First-principles data

Compound	Symmetry	Method	Remark	Magnetic moment [μB per formula unit]
La2TlCoO6	P21/c, no. 14	r2SCAN	-	0.00
Sc2CoZn	Fm-3m, no. 225	r2SCAN	-	0.54
As6F6	R-3m, no. 166	r2SCAN+rVV10	-	0.00
BiZn2RhO5	Cm, no. 8	r2SCAN+rVV10	-	0.00
MnZrO3	P63cm, no. 185	r2SCAN+U	the magnetic order is undecided	1.67
Ba4Cu3ReO12	R-3m	r2SCAN	-	0.00
Fe7Ni5	Cmmm, no. 65	r2SCAN	-	23.92
RuH3	R-3c	revPBE	-	0.35
B20 manganese monosilicide	P213, no. 198	LDA	-	1.10
ZnV3O8	P21/m, no. 11	r2SCAN+U	-	1.00
CoNi2RuCu3	Imm2, no. 44	vdW-DF	another spin order may be lower	2.73
NbVO5	P21/m	r2SCAN+D4	-	0.00